DFT results

molybdenum trifluoride (MoF₃) (P6₃22) was studied in r2SCAN+U, where its total spin moment equals 0.00 μB/formula unit.
the Li-Mg-Pt-Zn compound Li₂MgPt₄Zn (P6̄m2) was studied in r²SCAN, where its total magnetic moment equals 0.00 μB per formula unit.
copper metavanadate (CuV₂O₆) (P1̄) was studied in GGA-PBEsol, where its total magnetic moment equals 1.00 μB per formula unit.
Cs2CuHg2O4 (P21/m) was studied in r2SCAN+rVV10 (remark: the magnetic order is undecided), where its magnetic moment equals 0.12 μB per formula unit.
Within HSE06, La₂BeB₂O₇ (P4̄2₁m) is found to have a magnetic moment per formula unit of 0.00 μB.
Within r2SCAN+rVV10, Fr₃As₂Cl₉ (Pnma) is found to have a net magnetic moment of 0.00 μB/formula unit.
nickel diphosphide (NiP₂) (Pbca) was studied in r²SCAN, where its total magnetic moment equals 0.00 μB per formula unit.
the chromium titanium telluride CrTi₂Te₄ (C2/m) was studied in r²SCAN, where its magnetic moment per formula unit equals 4.20 μB.
Within r²SCAN, Na₃Mg₆Sc(PO₄)₆ (R3̄c) is found to have a total magnetic moment of 0.00 μB per formula unit.
the rhodium iridium telluride RhIrTe₂ (P3̄m1) was studied in r2SCAN+rVV10, where its net moment per formula unit equals 0.00 μB.
Ba2NiRuTe6 (P21/m) was studied in r²SCAN, where its magnetic moment equals 0.00 μB/formula unit.
the La-Ni-Rh compound La₂Ni₁₅Rh₂ (R3̄m) was studied in r²SCAN, where its magnetic moment equals 9.56 μB/formula unit.